Formula, Symmetry, Theory, Result
Mn2Sb3O6Cl, P2/c, r2SCAN+U+rVV10, hole effective mass along b 3.6 m_e; hole effective mass m_h* at 21° from [100] 6.6 m_e; hole effective mass along [101] 14 m_e
Ra2BiI, "R-3m, no. 166", r2SCAN+rVV10, in-plane (ab) hole effective mass 1.8 m_e; c-axis hole effective mass 6.3 m_e
Cu2ZnSnS4, I-4, r²SCAN, in-plane (ab) hole effective mass 0.90 m_e; c-axis hole effective mass 0.77 m_e
SnVBr4, "P2/m, no. 10", r2SCAN+U+rVV10, hole mass 19° off the ab-plane normal 1.2 m_e; hole effective mass m_h* at 19° from [100] 2.8 m_e; hole effective mass along b 4.3 m_e
C5H5Cl2N3, Iba2, r2SCAN+rVV10, hole effective mass along b 1.4 m_e; c-axis hole effective mass 6.0 m_e; hole effective mass along a 14 m_e
KBa2USe5, "Immm, no. 71", r2SCAN+rVV10, hole effective mass along b 0.42 m_e; hole effective mass along a 6.6 m_e; c-axis hole effective mass 6.8 m_e
Fr2O2, Immm, r2SCAN+rVV10, c-axis hole effective mass 1.1 m_e; hole effective mass along b 1.5 m_e; hole effective mass along a 2.9 m_e
ZrTiS4, "P2/m, no. 10", r2SCAN+rVV10, c-axis hole effective mass 0.27 m_e; hole effective mass along b 2.5 m_e; hole effective mass along a 2.5 m_e